{"compound": "Cu3VTe3S", "space_group": "R3m", "method": "r2SCAN", "hydrostatic pressure coefficient of the energy gap [meV/GPa]": -10.1, "calculated band gap volume deformation potential [eV]": 0.38, "calculated volume deformation potential of the minimum direct band gap [eV]": -0.03, "incompressibility K [GPa]": 37.6}
{"compound": "YScIn2", "space_group": "Fm-3m", "method": "r2SCAN", "reflection dip wavelength λ_dip [nm]": 520, "R at the reflectance dip [%]": 56}